formula	symmetry	functional	remark	calculated whole band gap of the insulating spin [eV]
Pa4ErO10	I4/m	r2SCAN meta-GGA	4f levels left out	4.33